DFT results

With MACE-MPA-0 (machine-learned potential), we obtain for tetragonal Hf2MoPb (P4/mmm) a unit-cell volume (Z = 1) of 82.77 Å³.

With DFT-r2SCAN, we obtain for RbMg4Bi3 (P4/mmm) a unit-cell volume (8 atoms) of 262.7 Å³.

Calculations on orthorhombic BeZnTe2 (Pmn2_1) with DFT-r2SCAN yield a unit-cell volume of 203.8 Å³, a number of atoms in the cell of 8 and a volume per atom of 25.47 Å³.

With MACE-MPA-0 (machine-learned potential), we obtain for hexagonal LiCl (P6_3mc) a unit-cell volume (4 atoms) of 86.15 Å³.

With rVV10, we obtain for triclinic C18H12N4 (P-1) a unit-cell volume (Z = 1) of 357.4 Å³ and a volume per atom of 10.51 Å³.

With DFT-r2SCAN, we obtain for tetragonal Rh8Al (I4/mmm) a unit-cell volume (Z = 2) of 247.2 Å³.

With DFT-PBEsol, we obtain for rhombohedral Zn5S3Se2 (R3m) a unit-cell volume (hexagonal axes) of 613.0 Å³ and a number of formula units Z of 3.

Calculations on GdYFe2O6 (Pmc21) with r2SCAN+U yield a unit-cell volume of 228.4 Å³ and a number of formula units Z of 2.

With DFT-PBEsol, we obtain for rhombohedral KTbS2 (R-3m) a unit-cell volume (hexagonal axes) of 302.9 Å³ and a number of formula units Z of 3.

With PET-OMat-S (machine-learned potential), we obtain for hcp Rh (P6_3/mmc) a unit-cell volume (2 atoms) of 28.26 Å³.

With DFT (LDA), we obtain for Sr2NiGe (R3m) a unit-cell volume (hexagonal axes) of 351.3 Å³ and a number of atoms in the cell of 12.

With DFT-PBEsol, we obtain for W3Mo2 (Fmmm) a unit-cell volume of 311.7 Å³, a number of formula units Z of 4 and a volume per atom of 15.58 Å³.

With DFT-r2SCAN, we obtain for orthorhombic Ru2PdNi3GeSi2 (Amm2) a unit-cell volume of 222.7 Å³ and a number of atoms in the cell of 18.

Calculations on CaF2-type CoSi2 with DFT-PBEsol yield a unit-cell volume of 149.9 Å³ and a number of formula units Z of 4.

With rev-vdW-DF2, we obtain for triclinic Cd3Hg5O8 (P1) a unit-cell volume of 240.0 Å³ and a number of atoms in the cell of 16.

Calculations on orthorhombic SrNiN (Pnma) with DFT-r2SCAN yield a unit-cell volume (36 atoms) of 625.0 Å³.

Calculations on rhombohedral TiHfN2 (R-3m) with r2SCAN+SOC yield a unit-cell volume (hexagonal axes, 12 atoms) of 127.2 Å³ and a volume per atom of 10.60 Å³.

With rev-vdW-DF2, we obtain for trigonal Ba2Bi2Se5 (P-3m1) a unit-cell volume (9 atoms) of 287.6 Å³.

With DFT-r2SCAN, we obtain for trigonal Sc3Mg2Pd4 (P-3m1) a unit-cell volume (9 atoms) of 159.6 Å³.

Calculations on orthorhombic Cu3PS4 (Pmn2_1) with vdW-DF2 yield a unit-cell volume (Z = 2) of 311.0 Å³.

Calculations on hexagonal Zr3Fe4Sb2 (P-62m) with DFT-PBEsol yield a unit-cell volume of 146.8 Å³, a number of atoms in the cell of 9 and a volume per atom of 16.31 Å³.

With r2SCAN+D3(BJ), we obtain for monoclinic Se2S (P2_1) a unit-cell volume (Z = 2) of 161.5 Å³.

With r2SCAN+D3(BJ), we obtain for VPt2S3Se3 (Cm) a unit-cell volume of 355.9 Å³ and a number of atoms in the cell of 18.

Calculations on scheelite-type PbWO4 (I41/a) with LAK yield a unit-cell volume (Z = 4) of 374.6 Å³.

Calculations on hexagonal TcNBr (P-6m2) with DFT (LDA) yield a unit-cell volume of 80.20 Å³ and a number of atoms in the cell of 6.

Calculations on triclinic FeWO4 (P-1) with r2SCAN+U yield a unit-cell volume (Z = 2) of 151.0 Å³.

With r2SCAN+U, we obtain for orthorhombic Ni2GeO4 (Pnma) a unit-cell volume (Z = 4) of 298.8 Å³.

Calculations on tetragonal Nb5Ni2 (I4/mmm) with DFT-PBEsol yield a unit-cell volume of 217.8 Å³ and a number of formula units Z of 2.

With DFT (LDA), we obtain for Ca6SeS5 (P-62m) a unit-cell volume of 269.2 Å³ and a number of atoms in the cell of 12.

Calculations on tetragonal ZrGa4 (P4/mmm) with DFT-r2SCAN yield a unit-cell volume of 176.3 Å³ and a number of formula units Z of 2.

With DFT-r2SCAN, we obtain for tetragonal Mo3B2 (P4/mbm) a unit-cell volume of 113.6 Å³ and a number of formula units Z of 2.

With DFT-PBEsol, we obtain for PtPdVSi (Pmc21) a unit-cell volume of 112.6 Å³ and a number of atoms in the cell of 8.